Simulation summary

1. SrMg2Pd2Sn2 (space group R-3m): DFT (r2SCAN) number of 4d electrons per palladium atom in filled states 9.5, palladium 4d band centre (filled states only, Fermi level at zero) -2.95 eV, number of 5s electrons per tin atom in filled states 1.6, tin 5s band centre (filled states only, Fermi level at zero) -7.32 eV, number of 5p electrons per tin atom in filled states 3.6, tin 5p band centre (filled states only, Fermi level at zero) -2.22 eV
2. La7Pd5In6Ge3 (space group P-6): DFT (r2SCAN) formation energy per atom -0.90 eV per atom
3. Sc2TiMnSi2 (space group P-4m2), Mn_i (q = 0) center, 24-atom cell: DFT (PBEsol) (remark: doubtful) density of states within about 0.4 eV of the Fermi energy 0.847 states/eV per atom, DOS spin polarization near EF 0.22 %, net spin magnetic moment per cell 1.996 μB, maximum atom-resolved spin moment 1.226 μB
4. amorphous Hf90Y10 oxide: r²SCAN+rVV10 (remark: a learned potential made the glass) density 9.254 g cm⁻³, Young's modulus 157.479 GPa, average cation CN 6.581, average nearest-neighbor bond length 2.136 Å, E_form -3.752 eV per atom